First-principles data

Compound; Space group; Case; Theory; Remark; Result
zinc-blende aluminum phosphide; F-43m, No. 216; small electron polaron; DFT-r2SCAN; no self-trapped carrier was found; trapping energy 0.00 eV
monoclinic CdZrGeO5; C2/c, No. 15; -; HISS; -; lowest optical phonon at the zone centre (negative if imaginary) -44.39 cm⁻¹